rVV10 run on HfPoSe4 in P2/m, monoclinic finished: cell volume = 169.6 Å³, number of atoms in the cell = 6
r²SCAN+rVV10 run on CrVTe4 in P21/c finished: cell volume = 299.0 Å³, number of formula units Z = 2, volume per atom = 24.92 Å³
r²SCAN+rVV10 run on InGaS2 in P-1, triclinic finished: cell volume (8 atoms) = 177.5 Å³
OFR2 run on WAl in P4/nmm, tetragonal finished: cell volume = 60.84 Å³, number of formula units Z = 2
r²SCAN+rVV10 run on MgTeCl6 in R3 finished: cell volume (hexagonal axes, 24 atoms) = 628.1 Å³
SOGGA run on Zn2Hg4Se5Te in P3m1 finished: cell volume (12 atoms) = 327.5 Å³, volume per atom = 27.29 Å³
r²SCAN run on CuNiF4 in P-421m, tetragonal finished: cell volume = 132.6 Å³, number of atoms in the cell = 12, volume per atom = 11.05 Å³
PET-OMat-S (machine-learned potential) run on CaCdAl8O14 in C2, monoclinic finished: cell volume (Z = 2) = 608.5 Å³
r²SCAN run on Hf3CN2 in C2/m, monoclinic finished: cell volume (Z = 4) = 283.3 Å³, volume per atom = 11.80 Å³
r²SCAN run on Pt8Al in Cmmm, orthorhombic finished: cell volume = 542.2 Å³, number of formula units Z = 4
SevenNet-0 (machine-learned potential) run on YAgP in P-6m2, hexagonal finished: cell volume = 61.77 Å³, number of formula units Z = 1
r²SCAN run on Li2Mo5Ni12 in Immm, orthorhombic finished: cell volume = 458.7 Å³, number of formula units Z = 2